Crystal & Space group & Case & Method & Remark & Surface electron affinity [eV] \\
\hline
double perovskite Sr$_{2}$CaTeO$_{6}$ & - & (0 0 1) surface, terminated by O over 2 Sr, from the bulk band edges & hybrid DFT (HSE06) & - & 0.26 \\
Ag2GaAlO4 & P-3m1 & (11-20) surface, ending in Ag2GaAlO4 over Ag2GaAlO4, from the bulk band edges & DFT (r2SCAN) & - & 3.98 \\
Ag$_{2}$BeSnSe$_{4}$ & I-42m & (0 0 1) surface, terminated by half a plane of Ag over 2 Se, from the bulk band edges & r2SCAN+rVV10 & - & 4.61 \\
Ba$_{3}$MgGe$_{2}$ & Ibam & (0 1 0) surface, 15.3 Å slab & HSE12+SOC & - & 1.59 \\
Ti3O5 & P2/c & (100) surface, ending in O over O and Ti, from the bulk band edges & r2SCAN+U & - & 4.15 \\
C$_{2}$H$_{2}$AgClN$_{2}$S$_{2}$ & P2$_{1}$2$_{1}$2$_{1}$ & (0 0 1) surface, terminated by H over N, from the bulk band edges & hybrid DFT (HSE06) & - & 3.11 \\
La2SiO5 & C2/c & (20-1) surface, ending in half a plane of O over O, from the bulk band edges & DFT (r2SCAN) & - & 1.11 \\
Cu$_{2}$HfSSe$_{2}$ & C2/m & (0 0 1) surface, 6.6 Å slab & DFT (r2SCAN) & - & 3.75 \\
Tutton salt Tl$_{2}$Cu(SeO$_{4}$)$_{2}$·6H$_{2}$O & - & (0 1 0) surface, terminated by O over H, from the bulk band edges & DFT (r2SCAN) & - & 4.57 \\
SnF$_{4}$ & I4$_{1}$/amd & (1 0 1) surface, terminated by F over F and 2 F, from the bulk band edges & hybrid DFT (HSE06) & - & 6.42 \\
stannite-type CuZn$_{2}$InSe$_{4}$ & - & (1 0 1) surface, terminated by half a plane of Cu over Se, from the bulk band edges & DFT (r2SCAN) & - & 4.63 \\
PbCl2-type EuCl$_{2}$ & - & (0 0 1) surface, terminated by Cl over Eu, Cl and Cl, from the bulk band edges & r2SCAN+rVV10 & - & 1.70 \\
NaTb(SO$_{4}$)$_{2}$·H$_{2}$O & P3$_{1}$21 & (10-10) surface, terminated by O over 3 O, from the bulk band edges & DFT (r2SCAN) & 4f levels left out & 1.37 \\
NiCO3 & R-3c & (10-10) surface, ending in O over NiCO, from the bulk band edges & hybrid DFT (HSE06) & - & 2.78 \\
Bi$_{6}$ZnO$_{8}$(SO$_{4}$)$_{2}$ & C2 & (2 0 -1) surface, terminated by Bi over Bi and O, from the bulk band edges & DFT (r2SCAN) & - & 1.07 \\
Cs$_{2}$RbFeF$_{6}$ & Fm-3m & (1 1 0) surface, 13.0 Å slab & DFT-PBEsol & - & 3.77 \\
CuZn(OH)$_{3}$Cl & P2$_{1}$/m & (0 1 0) surface, terminated by half a plane of H over half a plane of O, half a plane of Cu, half a plane of O, half a plane of H and ZnOHCl, from the bulk band edges & r2SCAN+rVV10 & - & 4.44 \\
Sb2AsS2 & C2/m & sheet, 1 layer & HSE06+D3 & - & 3.23 \\
BiAsO$_{4}$ & I4$_{1}$/a & (1 1 0) surface, terminated by 2 O over BiAs, from the bulk band edges & DFT (r2SCAN) & - & 3.91 \\
BeP$_{2}$ & C2/c & (0 0 1) surface, terminated by BeP over 2 P, from the bulk band edges & DFT (r2SCAN) & - & 3.92 \\
Ge$_{5}$Si$_{11}$ & P1 & (0 0 1) surface, terminated by Si over Ge, Si and Ge, from the bulk band edges & DFT (r2SCAN) & - & 4.11 \\
AgGaTeSe & Cc & (1 1 0) surface, terminated by Te over Ga, from the bulk band edges & hybrid DFT (HSE06) & - & 4.31 \\
Cu$_{2}$GaAlSe$_{4}$ & I-4 & (0 0 1) surface, terminated by half a plane of CuGa over 2 Se, from the bulk band edges & DFT (r2SCAN) & - & 4.20 \\
Mg$_{2}$ZnS$_{2}$Se & Cmc2$_{1}$ & (1 0 0) surface, 17.9 Å slab & HISS & - & 2.66 \\
Sr$_{2}$ZnAsN & P2$_{1}$/m & (0 0 1) surface, terminated by Sr over As, from the bulk band edges & hybrid DFT (HSE06) & - & 1.02 \\
InGa3N4 & P-43m & (110) surface, ending in N over 2 Ga, from the bulk band edges & DFT (r2SCAN) & - & 4.73 \\
Bi$_{4}$Ti$_{3}$O$_{12}$ & Pc & (0 1 0) surface, terminated by O over 3 O, from the bulk band edges & hybrid DFT (HSE06) & - & 3.30 \\
FrCuO & Cmcm & (1 0 0) surface, 6.1 Å slab & HISS+SOC & - & 1.03 \\
FePtSbO$_{6}$ & P-31c & (0001) surface, terminated by half a plane of Fe over 3 O, from the bulk band edges & hybrid DFT (HSE06) & - & 6.52 \\
antifluorite Mg$_{2}$Si & - & (3 3 1) surface, terminated by Mg over Si, from the bulk band edges & hybrid DFT (HSE06) & - & 3.33 \\
Ca5SnTe6 & C2/m & (10-1) surface, ending in Ca5SnTe6 over Ca5SnTe6, from the bulk band edges & hybrid DFT (HSE06) & - & 2.51 \\
Pr2Ta2O7Cl2 & C2/m & (010) surface, ending in Pr2Ta2O7Cl2 over Pr2Ta2O7Cl2, from the bulk band edges & hybrid DFT (HSE06) & 4f levels left out & 2.61 \\